Calculated properties

When intermetallic Ni₃Sn (P6₃/mmc) (-1.6% biaxial strain in the (10-10) plane) is calculated with r2SCAN+rVV10, the density of electronic states g(E) within roughly 0.2 eV on either side of the Fermi level is 0.549 states/eV per atom, the E(ε) − E(0) is 7.174 meV atom⁻¹ and the average in-plane stress (σxx + σyy)/2 (tensile > 0) is -5.887 GPa.

We ran r²SCAN on intermetallic MgZnGaAl₂ (I4mm) and found that its density of electronic states g(E) within roughly 0.2 eV on either side of the Fermi level is 0.223 states/eV per atom.

We ran BLYP on CdZrAg (P63/mmc) and found that its density of electronic states g(E) within roughly 0.2 eV on either side of the Fermi level is 0.526 states/eV per atom.

We ran HSE12 on TiAg2Al (P4/mmm) and found that its density of electronic states g(E) within roughly 0.2 eV on either side of the Fermi level is 0.343 states/eV per atom, its Voigt–Reuss–Hill shear modulus is 38.77 GPa, its Young's modulus (Voigt–Reuss–Hill average) is 103.4 GPa, its second-order elastic constant C11 is 168.3 GPa, its second-order elastic constant C13 is 96.35 GPa and its second-order elastic constant C33 is 104.5 GPa.